| formula | symmetry | method | result |
|---|---|---|---|
| palladium bismuth phosphide Pd3Bi2P | Cmcm, #63 | r2SCAN | conventional cell volume 502.6 Å³; number of atoms in the cell 24 |
| potassium copper sulfide KCu3S2 | C2/m, #12 | LDA | cell volume V (Z = 4) 393.4 Å³ |